* AuCu3-type LaPb$_{3}$: DFT-PBE volume of the conventional unit cell (Z = 1) 123.2 Å³, volume per atom 30.80 Å³
* FeNiSbI (P3m1): PET-OMat-S (machine-learned potential) (remark: doubtful: it relaxed to a cell whose proportions differ from the given one's by over 8%) volume of the conventional unit cell (4 atoms) 81.17 Å³, volume per atom 20.29 Å³
* MnPt (P4/mmm): DFT-r2SCAN volume of the conventional unit cell (2 atoms) 30.10 Å³, volume per atom 15.05 Å³
* CaBi$_{2}$TiO$_{6}$ (P-6m2): DFT-HSE06 unit cell volume 149.4 Å³, number of formula units Z 1
* NbAg$_{7}$ (Fm-3m): HISS cell volume 573.4 Å³, number of formula units Z 4
* Mn$_{2}$FeCl$_{6}$ (C2/m): r2SCAN+U+rVV10 unit-cell volume 403.4 Å³, number of atoms in the cell 18, volume per atom 22.41 Å³
* Mg$_{3}$Sb$_{2}$ (Pn-3m): DFT-PBE unit cell volume 297.0 Å³, number of formula units Z 2
* TaPtZn2 (P4mm): r2SCAN+SOC unit cell volume 59.74 Å³, number of formula units Z 1
* KLiZnSe2 (I-4m2): SOGGA unit cell volume 223.0 Å³, number of atoms in the cell 10
* Cu2RuCl6 (R-3): r2SCAN+rVV10 unit cell volume (hexagonal axes) 555.4 Å³, number of formula units Z 3, volume per atom 20.57 Å³
* PbZn$_{2}$SSe$_{2}$ (P-3m1): DFT-PBE unit cell volume (Z = 1) 129.2 Å³, volume per atom 21.53 Å³
* Y6WO12 (R-3): r2SCAN+rVV10 volume of the conventional unit cell (hexagonal axes) 763.2 Å³, number of atoms in the cell 57
* orthorhombic FeSi$_{2}$: DFT-r2SCAN conventional cell volume (48 atoms) 585.6 Å³, volume per atom 12.20 Å³
* La$_{6}$Au$_{2}$ON (P2$_{1}$/c): r2SCAN+rVV10 unit-cell volume 504.8 Å³, number of formula units Z 2
* LuScSe$_{2}$ (P4/mmm): DFT (LDA) volume of the unit cell 79.97 Å³, number of atoms in the cell 4
* HfS$_{2}$ (I4/m): DFT-r2SCAN unit cell volume 631.6 Å³, number of atoms in the cell 24, volume per atom 26.32 Å³
* Mg$_{3}$H$_{4}$O$_{5}$ (P-3m1): r2SCAN+D4 unit-cell volume (Z = 1) 96.88 Å³
* Cs$_{6}$HgO$_{2}$ (P-31m): rev-vdW-DF2 volume of the unit cell 427.6 Å³, number of atoms in the cell 9
* Mg$_{2}$PtH$_{4}$ (Fmmm): SevenNet-0 (machine-learned potential) (remark: doubtful: it relaxed to a cell whose proportions differ from the given one's by over 8%) unit cell volume 250.6 Å³, number of formula units Z 4, volume per atom 8.950 Å³
* BaMg$_{2}$ (Fd-3m): r2SCAN+rVV10 unit cell volume 811.7 Å³, number of atoms in the cell 24
* SnFeMn2O6 (No. 1): r2SCAN+U unit cell volume 110.7 Å³, number of atoms in the cell 10
* La$_{2}$CoZnSb (P4/mmm): r2SCAN+rVV10 cell volume 124.8 Å³, number of atoms in the cell 5
* CdAg$_{2}$Ge (Fm-3m): SCAN conventional cell volume 293.3 Å³, number of formula units Z 4, volume per atom 18.33 Å³
* ScSCl (Pmmn): PET-OMat-S+D3(BJ) (machine-learned potential) volume of the conventional unit cell (6 atoms) 136.1 Å³